formula  symmetry  theory  remark  result
Ge₄O₂SeTe  #6  r2SCAN+rVV10  -  unit-cell volume (Z = 1) 165.3 Å³
In3C2  R-3m  hybrid DFT (HSE06)  -  volume of the conventional unit cell (hexagonal axes) 242.6 Å³; number of atoms in the cell 15
LiAl2B6  P6/mmm  DFT (r2SCAN)  -  conventional cell volume 74.95 Å³; number of atoms in the cell 9
Mg₃HgS₂SeTe  #8  PBEsol+D3(BJ)  -  volume of the unit cell 416.2 Å³; number of formula units Z 2; volume per atom 26.01 Å³
MgZnO₂  #187  WC  -  unit cell volume 44.94 Å³; number of formula units Z 1
cesium dichlorobromide (CsBrCl₂)  #166  PBEsol+D3  -  unit cell volume (hexagonal axes, Z = 3) 376.0 Å³
lutetium carbodiimide (Lu₂(CN₂)₃)  #12  DFT (r2SCAN)  -  cell volume V 264.9 Å³; number of formula units Z 2; volume per atom 12.04 Å³
CdSnS₂  #166  vdW-DF-C09  -  volume of the conventional unit cell (hexagonal axes, Z = 6) 531.3 Å³
La₆N₄SeS  #12  MACE-MPA-0 (machine-learned potential)  -  cell volume 508.8 Å³; number of formula units Z 2; volume per atom 21.20 Å³
Ba2OsCoO6  Fm-3m  TM  not the ground state  unit cell volume 517.5 Å³; number of formula units Z 4
TiTa  #65  DFT (PBEsol)  -  cell volume (Z = 2) 68.12 Å³
MnFeCo₄Ni₄  #25  SevenNet-0 (machine-learned potential)  -  volume of the unit cell (Z = 1) 107.5 Å³; volume per atom 10.75 Å³
La₂Zn₃Si  #69  PET-OMAD-S (machine-learned potential)  doubtful: it relaxed to a cell whose proportions differ from the given one's by over 8%  volume of the conventional unit cell 1033 Å³; number of atoms in the cell 48; volume per atom 21.52 Å³
AlBN₂  #156  DFT (PBE)  -  conventional cell volume (Z = 1) 33.41 Å³; volume per atom 8.351 Å³
SrRh₂H₇  #65  DFT (r2SCAN)  -  volume of the unit cell 176.4 Å³; number of atoms in the cell 20
GeHfO₄  #65  DFT (r2SCAN)  -  unit-cell volume 131.1 Å³; number of formula units Z 2; volume per atom 10.92 Å³
germanium ditelluride (GeTe₂)  #43  DFT (PBEsol)  -  conventional cell volume (72 atoms) 2537 Å³
Tl₄Ba₃S₅  #164  r2SCAN+rVV10  -  conventional cell volume 373.4 Å³; number of atoms in the cell 12; volume per atom 31.12 Å³
inverse spinel iron orthotitanate  #74  LAK  -  unit cell volume 313.3 Å³; number of atoms in the cell 28; volume per atom 11.19 Å³
Cr3VCN  Imm2  MACE-MPA-0 (machine-learned potential)  -  volume of the conventional unit cell 120.8 Å³; number of atoms in the cell 12
C8H14N18  P21/c  r2SCAN+rVV10  -  cell volume (80 atoms) 744.0 Å³
Sc₃Zr₃Ru₃CuPt₂  #44  N12  -  unit cell volume 407.2 Å³; number of atoms in the cell 24; volume per atom 16.97 Å³
CaPrCo₂O₆  #155  DFT (r2SCAN)  -  conventional cell volume (hexagonal axes) 320.4 Å³; number of atoms in the cell 30; volume per atom 10.68 Å³
RuCoGa2  P4/mmm  DFT (PBEsol)  -  unit cell volume (4 atoms) 49.83 Å³; volume per atom 12.46 Å³
InGaAs₂  #156  DFT (LDA)  -  volume of the conventional unit cell 99.03 Å³; number of formula units Z 1
magnesium oxide (MgO)  #176  PET-OMAD-S (machine-learned potential)  -  unit cell volume 172.5 Å³; number of formula units Z 6
sodium sulfate-V  -  MACE-MPA-0+D3(BJ) (machine-learned potential)  -  cell volume (Z = 8) 711.8 Å³
In₇N₅As₂  #160  DFT (PBEsol)  -  volume of the unit cell (hexagonal axes) 777.2 Å³; number of atoms in the cell 42
MoTcO₅  #62  r2SCAN+U  -  cell volume V 416.4 Å³; number of formula units Z 4; volume per atom 14.87 Å³
RbKMgH₄  #63  DFT (r2SCAN)  -  unit cell volume 461.7 Å³; number of formula units Z 4
HfTiGe₂  #166  DFT (PBEsol)  -  unit cell volume (hexagonal axes) 217.5 Å³; number of formula units Z 3; volume per atom 18.13 Å³
rutile HfO2  P42/mnm  DFT (LDA)  -  unit cell volume (Z = 2) 72.56 Å³; volume per atom 12.09 Å³